Compound	Space group	Case	Theory	Remark	Surface energy per unit area [J/m²]
Y<sub>4</sub>CoCu<sub>3</sub>(10-1) surface	Pm	-	r2SCAN meta-GGA	-	1.18
Y<sub>5</sub>CuTe<sub>4</sub>(110) surface	I4/m	6.7 Å thick film	r2SCAN+SOC	doubtful: it includes the strain energy of another functional's geometry	0.59
Co<sub>5</sub>Al<sub>6</sub>(011) surface	Immm	Al-terminated, with Co and Al beneath	r2SCAN meta-GGA	-	2.25
η-MgZn2	P63/mmc	(0001) surface, ending in half a plane of Zn over Mg	r2SCAN meta-GGA	-	1.16
MgGa<sub>2</sub>SiAs<sub>4</sub>(110) surface	I-42m	-	r2SCAN meta-GGA	-	0.72
Ba4TiAs4	P-43n	(100) surface	r2SCAN meta-GGA	may be polar	0.57
K<sub>2</sub>Ca(HF<sub>2</sub>)<sub>4</sub>(103) surface	P4/nnc	-	r2SCAN meta-GGA	-	0.23
In<sub>2</sub>Cr<sub>3</sub>O<sub>12</sub>(111) surface	P2<sub>1</sub>3	NSP calculation	r2SCAN meta-GGA	may be polar	0.67
CaAcIn	P63/mmc	(11-22) surface	r2SCAN meta-GGA	-	0.89
Nb2CS MAX phase	P63/mmc	(0001) surface, ending in half a plane of S over Nb	r2SCAN meta-GGA	-	1.01
Zr<sub>6</sub>GeSb<sub>2</sub>(10-10) surface	P-62m	6.5 Å thick film	r2SCAN meta-GGA	-	1.57
Ga<sub>7</sub>BN<sub>8</sub>(023) surface	Cm	-	r2SCAN meta-GGA	-	1.70